Hf6NS (R-3) by r²SCAN => permittivity at 633 nm (ε1) 3.8, permittivity at 633 nm (ε2) 19
CuGeSe3 (C2/m) by r²SCAN+rVV10 => permittivity at 633 nm (ε1) 5.6, permittivity at 633 nm (ε2) 7.7
Ba2Pt3CuGa4 (P-4m2) by r²SCAN => permittivity at 633 nm (ε1) -7.5, permittivity at 633 nm (ε2) 16
ScMg2Ru (Immm) by r²SCAN => permittivity at 633 nm (ε1) 0.94, permittivity at 633 nm (ε2) 21
Co2HfSi (Fm-3m) by r²SCAN => permittivity at 633 nm (ε1) 20, permittivity at 633 nm (ε2) 8.4
LaCu2Al10 (Fmmm) by r²SCAN => permittivity at 633 nm (ε1) -24, permittivity at 633 nm (ε2) 29
Pt2ZrSi (Cmcm) by r²SCAN => permittivity at 633 nm (ε1) 15, permittivity at 633 nm (ε2) 24
Ag4AuZn2 (Pbam) by r²SCAN => permittivity at 633 nm (ε1) -21, permittivity at 633 nm (ε2) 13